- InAs(100) [F-43m]/InGaAs2(001) [P-4m2] [zincblende (100)] stack, lattice match 4: r2SCAN+rVV10 smallest atom-to-atom distance between the two slabs 2.47 angstrom
- YB6(111) [Pm-3m]/GeS(100) [Pnma] stack: r2SCAN+rVV10 shortest nearest-neighbour distance across the interface 2.14 angstrom, dipole-induced potential shift at the interface 0.06 eV